When the (0001) facet of Mn3Ba5O12F in P63/m (a half-occupied layer of Ba termination above 3 O) is calculated with r²SCAN+U, the scalar surface stress ½ Tr f (positive if tensile) is 0.2 N/m.